| compound | symmetry | method | result |
|---|---|---|---|
| delafossite copper indium oxide | - | DFT (PBEsol) | unit cell volume (hexagonal axes) 164.2 Å³; number of formula units Z 3 |
| orthorhombic W$_{3}$MoSe$_{6}$Te$_{2}$ | #25 | r²SCAN+D3(BJ) | unit cell volume (12 atoms) 261.7 Å³ |
| tetragonal Pd$_{5}$In$_{4}$ | #83 | r2SCAN meta-GGA | unit cell volume (9 atoms) 165.1 Å³ |
| pyrite-type silicon dioxide | - | r²SCAN0 | unit cell volume 85.68 Å³; number of atoms in the cell 12 |
| orthorhombic VPd$_{3}$Ni$_{2}$Si$_{3}$ | #38 | DFT (PBEsol) | unit cell volume (Z = 2) 233.0 Å³ |
| tetragonal perovskite strontium zirconium oxide | - | vdW-DF | unit cell volume 293.5 Å³; number of formula units Z 4 |
| orthorhombic Hf$_{2}$ZrIrN | #63 | r2SCAN meta-GGA | unit cell volume 330.4 Å³; number of atoms in the cell 20 |
| hexagonal Ta$_{5}$As$_{6}$ | #193 | SevenNet-0 (machine-learned potential) | unit cell volume 398.3 Å³; number of atoms in the cell 22 |
| LiH | Fm-3m | optB88-vdW | unit cell volume 64.16 Å³; number of atoms in the cell 8; volume per atom 8.020 Å³ |
| rhombohedral SrCaNF | #160 | r²SCAN+SOC | unit cell volume (hexagonal axes) 204.6 Å³; number of atoms in the cell 12; volume per atom 17.05 Å³ |
| monoclinic HfGe$_{2}$Si$_{3}$N$_{8}$ | #5 | DFT (PBEsol) | unit cell volume 304.6 Å³; number of atoms in the cell 28 |
| rhombohedral YAuSTe | #166 | HSE12 | unit cell volume (hexagonal axes, 24 atoms) 607.9 Å³; volume per atom 25.33 Å³ |
| tetragonal Li$_{3}$ReO$_{4}$ | #121 | r2SCAN meta-GGA | unit cell volume 172.9 Å³; number of atoms in the cell 16 |
| Rb3VSe4 | I-43m | r²SCAN+rVV10 | unit cell volume 539.5 Å³; number of formula units Z 2 |
| triclinic NaNpSn$_{2}$Cl$_{8}$ | #2 | r²SCAN+U | unit cell volume (Z = 1) 363.2 Å³ |
| In3Na5O4 | Fmmm | DFT (PBE) | unit cell volume 860.3 Å³; number of atoms in the cell 48 |